Computed values

[r2SCAN+rVV10] AgNbCl₆ [#12]: unit cell volume (Z = 2) = 400.3 Å³